Task: estimate the r2SCAN+rVV10 result for the MgCu2(110) [Fd-3m]/SiGe(110) [F-43m] interface (remark: this method failed a lab check: work of separation).
Answer: work of separation 2.53 J/m²

Task: estimate the r2SCAN+rVV10 result for the BaNb4O6(001) [P4/mmm]/CaPdF6(11-20) [R-3] interface (remark: this method failed a lab check: work of separation).
Answer: work of separation 3.82 J/m²